Calculated properties

formula & space group & system & method & result & measured \\
\hline
AuAgC$_{4}$N$_{4}$ & P2/c, no. 13 & - & HSE06 & calculated direct band gap 4.024 eV & - \\
fluorite calcium fluoride & - & [001]–[110] shear strain: +1.12% & PBEsol & calculated direct band gap 7.502 eV & unstrained CaF2 (fluorite, Fm-3m): smallest direct gap = 11.7 eV (single crystal, Γ15-Γ1 interband transition, above exciton peak, reflection spectra) \\
VCoNi2 & P4/mmm & - & r2SCAN & CIE L* 86; CIE 1976 a* coordinate -1; b* (CIELAB color) -1; chroma C* 2 & - \\
BaCoP & P4/nmm, no. 129 & - & r2SCAN+rVV10 & Ba 5d partial density of states at the Fermi level per eV per Ba atom 0.53; Co 3d partial density of states at the Fermi level per eV per Co atom 0.48; P 3p partial density of states at the Fermi level per eV per P atom 0.23 & - \\